1. ordered Cu3Sn0.5Ge0.5 (space group Pmm2, No. 25): r2SCAN reflectance at 450 nm 60 %, reflectance at 550 nm 55 %, reflectance at 633 nm 51 %, reflectance at 650 nm 50 %
2. C2TaZr (space group R-3m, No. 166): r2SCAN reflectance at 450 nm 33 %, reflectance at 550 nm 25 %, reflectance at 633 nm 27 %, reflectance at 650 nm 30 %
3. CuGaInZr (space group Pmmm, No. 47): r2SCAN reflectance at 450 nm 53 %, reflectance at 550 nm 51 %, reflectance at 633 nm 48 %, reflectance at 650 nm 47 %
4. Ga2Sn (space group Fd-3m, No. 227): r2SCAN reflectance at 450 nm 93 %, reflectance at 550 nm 93 %, reflectance at 633 nm 93 %, reflectance at 650 nm 93 %
5. LaMg2InGe (space group I4mm): r2SCAN reflectance at 450 nm 51 %, reflectance at 550 nm 52 %, reflectance at 633 nm 53 %, reflectance at 650 nm 53 %
6. Ta2V3C4 (space group C2/m): r2SCAN reflectance at 450 nm 48 %, reflectance at 550 nm 49 %, reflectance at 633 nm 53 %, reflectance at 650 nm 53 %
7. ScFeRuSi2 (space group I-4m2): r2SCAN reflectance at 450 nm 48 %, reflectance at 550 nm 52 %, reflectance at 633 nm 53 %, reflectance at 650 nm 54 %
8. AuIr5S8 (space group F-43m, No. 216): r2SCAN reflectance at 450 nm 39 %, reflectance at 550 nm 37 %, reflectance at 633 nm 39 %, reflectance at 650 nm 38 %
9. Sc2S3-type ytterbium(III) selenide: r2SCAN+rVV10 reflectance at 450 nm 20 %, reflectance at 550 nm 11 %, reflectance at 633 nm 11 %, reflectance at 650 nm 10 %
10. Al3AuSc2 (space group Pmm2, No. 25): r2SCAN reflectance at 450 nm 47 %, reflectance at 550 nm 50 %, reflectance at 633 nm 53 %, reflectance at 650 nm 54 %
11. As4Ca3Ni2 (space group C2/m, No. 12): r2SCAN reflectance at 450 nm 41 %, reflectance at 550 nm 44 %, reflectance at 633 nm 47 %, reflectance at 650 nm 47 %
12. Ca6InMg (space group I4/mmm, No. 139): r2SCAN reflectance at 450 nm 46 %, reflectance at 550 nm 59 %, reflectance at 633 nm 73 %, reflectance at 650 nm 74 %
13. SrAl2Ge2 (space group I4/mmm): r2SCAN reflectance at 450 nm 53 %, reflectance at 550 nm 49 %, reflectance at 633 nm 45 %, reflectance at 650 nm 44 %
14. HfPd8 (space group I4/mmm, No. 139): r2SCAN reflectance at 450 nm 51 %, reflectance at 550 nm 55 %, reflectance at 633 nm 55 %, reflectance at 650 nm 56 %
15. Cu4ZnZr5 (space group P4/mmm, No. 123): r2SCAN reflectance at 450 nm 43 %, reflectance at 550 nm 51 %, reflectance at 633 nm 54 %, reflectance at 650 nm 54 %
16. Hf3Rh4 (space group R-3, No. 148): r2SCAN reflectance at 450 nm 45 %, reflectance at 550 nm 46 %, reflectance at 633 nm 52 %, reflectance at 650 nm 52 %
17. SrMgIn (space group C2/m): r2SCAN reflectance at 450 nm 60 %, reflectance at 550 nm 58 %, reflectance at 633 nm 61 %, reflectance at 650 nm 61 %
18. CaCr2P2 (space group I4/mmm, No. 139): r2SCAN reflectance at 450 nm 35 %, reflectance at 550 nm 41 %, reflectance at 633 nm 40 %, reflectance at 650 nm 40 %
19. HfPdGa2 (space group Pnma): r2SCAN reflectance at 450 nm 53 %, reflectance at 550 nm 58 %, reflectance at 633 nm 54 %, reflectance at 650 nm 54 %
20. TiFe6Ga (space group Cmmm): r2SCAN reflectance at 450 nm 50 %, reflectance at 550 nm 52 %, reflectance at 633 nm 51 %, reflectance at 650 nm 51 %
21. BaP2Pd4Sn (space group P4/mmm, No. 123): r2SCAN reflectance at 450 nm 43 %, reflectance at 550 nm 53 %, reflectance at 633 nm 54 %, reflectance at 650 nm 54 %
22. In6Ni3Pr (space group Pmmn, No. 59): r2SCAN reflectance at 450 nm 53 %, reflectance at 550 nm 54 %, reflectance at 633 nm 54 %, reflectance at 650 nm 54 %
23. Au4BiGe3La2 (space group P-4m2, No. 115): r2SCAN reflectance at 450 nm 55 %, reflectance at 550 nm 55 %, reflectance at 633 nm 57 %, reflectance at 650 nm 57 %
24. NaZn5 (space group P6/mmm, No. 191): r2SCAN reflectance at 450 nm 66 %, reflectance at 550 nm 67 %, reflectance at 633 nm 74 %, reflectance at 650 nm 78 %